DFT results

| crystal | space group | functional | result |
|---|---|---|---|
| Ga$_{3}$Mn$_{2}$Ti$_{4}$C$_{3}$ | C2/c | r²SCAN | cell volume V 617.3 Å³; number of atoms in the cell 48 |
| In2Te3 | Pmmn | r²SCAN+rVV10 | unit-cell volume 361.7 Å³; number of atoms in the cell 10; volume per atom 36.17 Å³ |
| AgDyS$_{2}$ | R$\bar{3}$m | HSE | unit-cell volume (hexagonal axes, Z = 3) 324.8 Å³; volume per atom 27.07 Å³ |
| NiGd$_{2}$CaO$_{5}$ | Immm | GGA-PBEsol | cell volume 232.2 Å³; number of atoms in the cell 18 |
| SnHgNP | P3m1 | GGA-PBE | unit-cell volume (Z = 1) 87.59 Å³ |
| Ba3InN | C2/m | r²SCAN+rVV10 | unit cell volume 704.2 Å³; number of atoms in the cell 20; volume per atom 35.21 Å³ |
| L12 Pt3Ag | Pm-3m | GGA-PBEsol | cell volume V (Z = 1) 61.10 Å³ |
| Bi$_{2}$ZnZr$_{6}$ | P$\bar{6}$2m | r²SCAN | unit-cell volume (Z = 1) 204.8 Å³; volume per atom 22.75 Å³ |
| ZrIn | I41/amd | r²SCAN | unit cell volume (8 atoms) 179.8 Å³ |
| BaIrGe3 | Fmm2 | GGA-PBEsol | unit cell volume 415.3 Å³; number of atoms in the cell 20 |
| Sn$_{2}$GeSi$_{5}$ | Pm | GGA-PBE | cell volume V (8 atoms) 194.3 Å³ |
| SnZn$_{2}$SiAs$_{4}$ | I$\bar{4}$2m | GGA-PBEsol | unit cell volume (16 atoms) 368.1 Å³; volume per atom 23.01 Å³ |
| BiTlCl$_{6}$ | R$\bar{3}$m | PET-OMat-S (machine-learned potential) | unit cell volume (hexagonal axes, Z = 3) 852.7 Å³ |
| Ni$_{3}$ZnO$_{4}$ | I4/mmm | r²SCAN+U | unit cell volume 148.6 Å³; number of atoms in the cell 16 |
| Sn$_{4}$Ni$_{3}$ | C2/m | SevenNet-0 (machine-learned potential) | conventional cell volume 256.2 Å³; number of atoms in the cell 14 |
| AlCuAgPt | Pmmm | r²SCAN | conventional cell volume (Z = 1) 57.60 Å³ |